First-principles data

According to r2SCAN meta-GGA, the (001) surface of SrMgAu2Ga in I-4m2 (ending in Sr over Au) has a work function Φ of 2.29 eV.
At the HSE06 hybrid DFT level, a C substitutional on O (CO) in Ag5(PO4)Se in P4/nmm shows a trap level E_t − E_v (+/0) of 0.01 eV, a trap depth E_c − E_t (+/0) of 1.34 eV, a trap level E_t − E_v (0/-) of 1.25 eV and a trap depth E_c − E_t (0/-) of 0.10 eV.
According to r2SCAN meta-GGA, Li2B4O7 in I41cd has a first moment of the normalized lithium partial phonon density of states of 343 cm-1, a first moment of the normalized boron partial phonon density of states of 901 cm-1 and a first moment of the normalized oxygen partial phonon density of states of 588 cm-1.
According to HSE06 hybrid DFT, Pt replacing Ti at the interface between C49-TiSi2(131) and Si(111) (1.3×10¹⁴ cm⁻²) (remark: another sort of site lies lower; an idealized interface; the same calculation in r2SCAN failed its lab check) has an energy on the substitutional site in the first atomic layer of Si relative to the main interface site of -0.76 eV, a substitutional site energy on the Ti site in the first atomic layer of C49-TiSi2, relative to the main interface site of 0.00 eV and a site energy of the impurity at a bulk Ti lattice site in C49-TiSi2 with respect to the main interface site of 2.26 eV.
At the HSEsol level, HgGa2Si6Se2 in R-3m shows a calculated energy band gap of 1.36 eV.
According to r2SCAN meta-GGA, SrCo2Ga in R-3m has an interband ε_2 at 3 eV of 9.7 and an interband ε_2 at 5 eV of 4.4.
According to r2SCAN meta-GGA, a neutral In vacancy in YRhIn in P-62m (In-rich) has an E_form of 2.32 eV.
At the HSE06 hybrid DFT level, Bi4TeS5 in C2/m shows a calculated energy band gap of 1.03 eV.